First-principles data

orthorhombic Ca3Sn2O7 (space group No. 36) was studied in r2SCAN, where its E_above_hull equals 25 meV per atom, its cohesive energy equals 5.33 eV atom⁻¹, its ρ equals 4.99 g/cc and its heat of formation with spin-orbit effects included equals -2.606 eV atom⁻¹.
Within r2SCAN, tetragonal TiSn2O6 (space group No. 113) is found to have a ρ of 6.10 g/cc, a ΔE vs. competing phases of 31 meV per atom and a cohesive energy of 5.46 eV atom⁻¹.
Within r2SCAN, monoclinic Ba8Au2Si (space group No. 8) is found to have an E_f of -0.35 eV atom⁻¹.
Mn2PaTaO8 (space group Imm2) was studied in r2SCAN+U, where its E_above_hull equals 230 meV per atom, its ρ equals 7.28 g/cc and its heat of formation with spin-orbit effects included equals -2.716 eV atom⁻¹.
Within r2SCAN, an isolated Cu solute atom in cubic Ti3TaC4 (space group No. 221) is found to have an enthalpy of solution of Cu of 1.91 eV, an enthalpy of solution of Cu at saturation of 1.91 eV, a ΔV_rel(Cu) of 8.3 Å3 and a heat of solution at saturation minus that from the element of 0.00 eV.
Within PET-OMAD-S (machine-learned potential), orthorhombic BaCaCdSb2 (space group No. 36) is found to have a mean atomic volume of 32.0 Å^3/atom.
trigonal Hf2ZrTiN4 (space group No. 156) was studied in vdW-DF3-opt2, where its DOS within ~0.2 eV of EF equals 0.290 states/eV per atom.
a rhombohedral Fe3Rh4Zn(0001) slab (space group No. 166) (terminated by a half layer of Zn over Rh) was studied in r2SCAN, where its directionally averaged tensile surface stress equals 1.6 N/m.
Sc2TiSnO6 (space group R-3) was studied in r2SCAN+rVV10, where its E_f equals -3.23 eV atom⁻¹.
Within r2SCAN + spin-orbit coupling, IrAsS4 (space group C2/m) (remark: The undoped crystal's own electrons and holes change the coefficient by 10 μV/K or more up to 10¹⁹ per cm³ at 600 K and up to 10²⁰ at 900 K, and the second set's often at heavier doping and lower temperature too. Those values, of which some even have their sign reversed, hang on the gap, and on giving electrons and holes the same relaxation time. r2SCAN usually makes a gap too narrow. HSE06 gives these bands a gap of 0.91 eV) is found to have a S_undoped(300 K) of -322 μV/K, a S_undoped(600 K) of -153 μV/K and a S_undoped(900 K) of -105 μV/K.
Within r2SCAN with HSE06 band edges, crystalline Ni3Ta on amorphous HfO2, with 7 O/nm² at the interface (remark: a learned potential made the glass; doubtful) is found to have a Schottky barrier Φp of 3.343 eV.
TaN(100) (Fm-3m) deposited on Ra(110) (Im-3m) was studied in r2SCAN+rVV10, where its work of interfacial separation equals 0.99 J m⁻², its shortest interfacial contact distance equals 2.87 angstrom and its CPD equals 0.64 eV.
Within r2SCAN, orthorhombic PuTcB2 (space group No. 62) is found to have an average Bader charge of Pu of 1.28 e, an average Bader charge of Tc of 0.02 e and an average Bader charge of B of -0.65 e.
a rhombohedral LuZnGaO4(10-11) slab (space group No. 160) was studied in r2SCAN, where its surface energy σ equals 1.08 J m⁻².
Holes in MgCdZn2Se4 (space group I-42m) was studied in r2SCAN + spin-orbit coupling, where its Seebeck coefficient S at T = 300 K and doping concentration 1e+18 cm⁻³ equals 522 μV/K, its Seebeck coefficient S at T = 300 K and doping concentration 1e+19 cm⁻³ equals 329 μV/K, its Seebeck coefficient S at T = 300 K and doping concentration 1e+20 cm⁻³ equals 157 μV/K and its Seebeck coefficient S at T = 300 K and doping concentration 1e+21 cm⁻³ equals 54 μV/K.
Within vdW-DF, B3 magnesium telluride (+2.4% uniaxial strain along [110]) is found to have a strain-induced change in total energy of 2.313 meV per atom and a uniaxial stress (tension positive) of 0.852 GPa.
trigonal AgCrMo2O8 (space group No. 164) was studied in r2SCAN+U, where its valence-band separation Ev1 − Ev2 within the VBM spin channel equals 0.01 eV.
Within r2SCAN, cubic Sm3Co4Sn13 (space group No. 223) is found to have a partial DOS of Sm 5d states at EF per eV and Sm atom of 0.40, a partial DOS of Co 3d states at EF per eV and Co atom of 0.46, a partial DOS of Sn 5s states at EF per eV and Sn atom of 0.041 and a partial DOS of Sn 5p states at EF per eV and Sn atom of 0.24.
monoclinic Ca2Ni2Sn (space group No. 15) was studied in r2SCAN, where its hyperbolic window width equals 0.00 eV and its mean imaginary part of the interband dielectric function from 800 to 2500 nm equals 29.
trigonal RbKIrF6 (space group No. 149) was studied in HSE06, where its max. abs. magnetic moment per Ir atom (within atomic spheres) equals 0.55 μB.
Within r2SCAN+rVV10, hexagonal TlYSe2 (space group No. 194) is found to have a calculated direct band gap with SOC of 2.39 eV.
Within HSE06, Hf4NiGe (space group I422) is found to have a calculated electronic band gap of 0.00 eV.
orthorhombic BaCu3O4 (space group No. 65) (+4.5% uniaxial strain along [001], other dimensions held) was studied in r2SCAN, where its lowest optical phonon frequency at Γ (imaginary shown as negative) equals 94.42 cm^-1.
Within r2SCAN+rVV10, Cr2AlC(0001) (P63/mmc) deposited on Au(111) (Fm-3m) is found to have a work of interfacial separation of 4.08 J m⁻², a shortest interfacial contact distance of 2.76 angstrom and a CPD of -0.632 eV.